Q: What does DFT-PBEsol give for chalcopyrite NaPN2?
A: The lowest zone-center optical phonon frequency (negative if imaginary) is 146.6 cm-1, the average linear thermal expansion coefficient at 300 K is 7.010 ppm/°C, the heat-capacity-weighted average of the mode Grüneisen parameters at 300 K is 1.126, the molar heat capacity at constant pressure and 300 K is 64.68 J/(mol K) and the standard entropy at 298.15 K is 57.68 J/(mol K).

Q: What does DFT-PBEsol give for Al2GaN2P in #4?
A: The lowest zone-center optical phonon frequency (negative if imaginary) is 133.9 cm-1, the one-third of the trace of the high-frequency dielectric tensor is 7.154, the average linear thermal expansion coefficient at 300 K is 3.624 ppm/°C, the heat-capacity-weighted average of the mode Grüneisen parameters at 300 K is 0.705, the molar heat capacity at constant pressure and 300 K is 109.74 J/(mol K) and the standard entropy at 298.15 K is 96.78 J/(mol K).

Task: estimate the DFT-PBEsol result for Al2Ga3InAs6 in #25.
Answer: lowest zone-center optical phonon frequency (negative if imaginary) 46.83 cm-1, average linear thermal expansion coefficient at 300 K 4.825 ppm/°C, heat-capacity-weighted average of the mode Grüneisen parameters at 300 K 0.606, molar heat capacity at constant pressure and 300 K 276.2 J/(mol K) and standard entropy at 298.15 K 392.6 J/(mol K)

Q: What does DFT-PBEsol give for O3-NaScO2 in R-3m?
A: The lowest zone-center optical phonon frequency (negative if imaginary) is 167.9 cm-1, the average linear thermal expansion coefficient at 300 K is 13.30 ppm/°C, the basal-plane linear expansion coefficient α_⊥ at 300 K is 10.34 ppm/°C, the CTE ∥ c at 300 K is 19.22 ppm/°C, the heat-capacity-weighted average of the mode Grüneisen parameters at 300 K is 1.490 and the molar heat capacity at constant pressure and 300 K is 81.96 J/(mol K).

Task: estimate the PET-OMAD-S (machine-learned potential) result for Zn3Hf in #221.
Answer: lowest zone-center optical phonon frequency (negative if imaginary) 107.8 cm-1, average linear thermal expansion coefficient at 300 K 9.057 ppm/°C, heat-capacity-weighted average of the mode Grüneisen parameters at 300 K 0.811, molar heat capacity at constant pressure and 300 K 97.28 J/(mol K) and standard entropy at 298.15 K 157.24 J/(mol K)

Q: What does PET-OMAD-S (machine-learned potential) give for La4AsTe3 in #65?
A: The lowest zone-center optical phonon frequency (negative if imaginary) is 48.18 cm-1, the average linear thermal expansion coefficient at 300 K is 13.66 ppm/°C, the heat-capacity-weighted average of the mode Grüneisen parameters at 300 K is 1.903, the molar heat capacity at constant pressure and 300 K is 199.76 J/(mol K) and the standard entropy at 298.15 K is 355.76 J/(mol K).

Task: estimate the DFT-PBEsol result for ordered GaAs0.5Sb0.5 in #156.
Answer: lowest zone-center optical phonon frequency (negative if imaginary) 40.64 cm-1, average linear thermal expansion coefficient at 300 K 6.153 ppm/°C, basal-plane linear expansion coefficient α_⊥ at 300 K 6.236 ppm/°C, CTE ∥ c at 300 K 5.985 ppm/°C, heat-capacity-weighted average of the mode Grüneisen parameters at 300 K 0.703 and molar heat capacity at constant pressure and 300 K 47.34 J/(mol K)

Q: What does DFT-r2SCAN give for Pt5Al3 in Cmmm?
A: The lowest zone-center optical phonon frequency (negative if imaginary) is 42.35 cm-1, the average linear thermal expansion coefficient at 300 K is 10.59 ppm/°C, the heat-capacity-weighted average of the mode Grüneisen parameters at 300 K is 2.671, the molar heat capacity at constant pressure and 300 K is 192.88 J/(mol K) and the standard entropy at 298.15 K is 282.80 J/(mol K).